Computed values

## AgCuSe in P63/mmc
LDA results
cell volume V: 98.13 Å³
number of atoms in the cell: 6
volume per atom: 16.36 Å³

## SrSc3As3 in P3m1
r²SCAN results
cell volume V: 346.8 Å³
number of atoms in the cell: 14

## CrHgO2 in R-3m
r²SCAN results
cell volume V (hexagonal axes, Z = 3): 159.2 Å³

## CaPtZnAl2 in I4mm
r²SCAN results
cell volume V (Z = 2): 190.4 Å³